crystal, symmetry, functional, result
Rb3MgCd2Br9, "P-3m1, No. 164", r2SCAN+rVV10, electron effective mass for density of states calculations 0.24 m_e; effective DOS Nc (T = 300 K) 2.9e+18 cm⁻³; energy difference between the first and second conduction bands 2.76 eV; effective mass (holes) 1.7 m_e; mdh* 6.3 m_e; effective valence band density of states (300 K) 4e+20 cm⁻³
Li3Dy2ErSe6, "C2/m, No. 12", r2SCAN, electron effective mass for density of states calculations 1.1 m_e; effective DOS Nc (T = 300 K) 3.1e+19 cm⁻³; energy difference between the first and second conduction bands 0.57 eV; effective mass (holes) 0.77 m_e; mdh* 2.2 m_e; effective valence band density of states (300 K) 8e+19 cm⁻³
BaVS3, Cc, r2SCAN, electron effective mass for density of states calculations 2.5 m_e; effective DOS Nc (T = 300 K) 9.8e+19 cm⁻³; ΔE to next CB (same spin) 0.00 eV; separation between the spin-up and spin-down conduction band minima 0.19 eV; effective mass (holes) 4.7 m_e; mdh* 3.9 m_e
SrAl2Te4, Cccm, r2SCAN+rVV10, electron effective mass for density of states calculations 0.32 m_e; effective DOS Nc (T = 300 K) 4.4e+18 cm⁻³; energy difference between the first and second conduction bands 0.89 eV; effective mass (holes) 0.64 m_e; mdh* 1.4 m_e; effective valence band density of states (300 K) 4.1e+19 cm⁻³
Tl2PbPuS4, P2/m, r2SCAN+rVV10, electron effective mass for density of states calculations 12 m_e; effective DOS Nc (T = 300 K) 1e+21 cm⁻³; ΔE to next CB (same spin) 0.00 eV; effective mass (holes) 0.39 m_e; mdh* 0.57 m_e; effective valence band density of states (300 K) 1.1e+19 cm⁻³
KLiMnS2, I-4m2, r2SCAN, electron effective mass for density of states calculations 3.7 m_e; effective DOS Nc (T = 300 K) 1.8e+20 cm⁻³; ΔE to next CB (same spin) 0.09 eV; effective mass (holes) 1.2 m_e; mdh* 1.2 m_e; effective valence band density of states (300 K) 3.1e+19 cm⁻³
AgTeO4, "P2_1/c, No. 14", r2SCAN, electron effective mass for density of states calculations 0.98 m_e; effective DOS Nc (T = 300 K) 2.4e+19 cm⁻³; ΔE to next CB (same spin) 0.31 eV; effective mass (holes) 3.2 m_e; mdh* 6.6 m_e; effective valence band density of states (300 K) 4.2e+20 cm⁻³
TlGaSb2O8, "Cmmm, No. 65", r2SCAN, electron effective mass for density of states calculations 0.20 m_e; effective DOS Nc (T = 300 K) 2.3e+18 cm⁻³; energy difference between the first and second conduction bands 3.99 eV; effective mass (holes) 2.0 m_e; mdh* 2.0 m_e; effective valence band density of states (300 K) 7e+19 cm⁻³
Ga2CrCl8, "C2/m, No. 12", r2SCAN+U+rVV10, electron effective mass for density of states calculations 16 m_e; effective DOS Nc (T = 300 K) 1.5e+21 cm⁻³; ΔE to next CB (same spin) 0.89 eV; effective mass (holes) 12 m_e; mdh* 7.8 m_e; effective valence band density of states (300 K) 5.5e+20 cm⁻³
CoNb2O6, Pbcn, r2SCAN+U, electron effective mass for density of states calculations 2.9 m_e; effective DOS Nc (T = 300 K) 1.2e+20 cm⁻³; ΔE to next CB (same spin) 0.00 eV; separation between the spin-up and spin-down conduction band minima 0.23 eV; effective mass (holes) 5.2 m_e; mdh* 2.5 m_e
C5H5CoN5O3, "P-1, No. 2", r2SCAN+rVV10, electron effective mass for density of states calculations 7.7 m_e; effective DOS Nc (T = 300 K) 5.3e+20 cm⁻³; ΔE to next CB (same spin) 0.01 eV; effective mass (holes) 8.4 m_e; mdh* 8.1 m_e; effective valence band density of states (300 K) 5.7e+20 cm⁻³
Ag2(HF)2(HF2)F2, C2/c, r2SCAN, electron effective mass for density of states calculations 8.8 m_e; effective DOS Nc (T = 300 K) 6.6e+20 cm⁻³; ΔE to next CB (same spin) 0.00 eV; separation between the spin-up and spin-down conduction band minima 3.15 eV; effective mass (holes) 9.0 m_e; mdh* 8.0 m_e